PBEsol gives SrY4Te5 in R-3m, #166 a cell volume per atom of 29.4 Å3/atom. SevenNet-l3i5 (machine-learned potential) gives CaMnSb2 in P4/nmm (-1.5% biaxial strain in the (001) plane) a cell volume per atom of 24.8 Å3/atom. HSE06 predicts that La5LuIn2N2 in I4/mmm, #139 has a cell volume per atom of 26.0 Å3/atom. r2SCAN gives BaCa2O3 in C2/m a cell volume per atom of 16.1 Å3/atom.